Calculated properties

Q: What does r2SCAN+rVV10 give for P-3m1 MgAl2C2(10-11) on Ibam Ba2ZnAs2(010)?
A: The work of separation is 0.71 J/m², the shortest distance across is 2.58 Å and the interface dipole is 1.29 eV.

Q: What does r2SCAN+rVV10 give for NiSi2(111)/Ga(001)?
A: The work of separation is 1.52 J/m², the shortest distance across is 2.54 Å and the contact potential is 0.47 eV.